First-principles data

Crystal  Symmetry  Theory  Result
C13H13N3O4  Pc  r2SCAN+rVV10  energy above hull (E$_{hull}$) 269 meV per atom; cohesive energy (E$_{coh}$) 4.95 eV atom⁻¹; calculated density 1.54 g cm⁻³
C$_{9}$H$_{13}$Cl$_{2}$N$_{3}$O  P$\bar{1}$  r2SCAN+rVV10  energy above hull (E$_{hull}$) 202 meV per atom; cohesive energy (E$_{coh}$) 4.54 eV atom⁻¹; calculated density 1.57 g cm⁻³
Tl$_{2}$Y$_{2}$Te$_{3}$S  P3m1  r2SCAN+rVV10  energy above hull (E$_{hull}$) 40 meV per atom; cohesive energy (E$_{coh}$) 4.34 eV atom⁻¹; calculated density 6.53 g cm⁻³; E$_{form}$ (SOC) -1.300 eV atom⁻¹
Co$_{5}$CrO$_{12}$  P$\bar{1}$  r2SCAN+U+rVV10  energy above hull (E$_{hull}$) 224 meV per atom; calculated density 4.98 g cm⁻³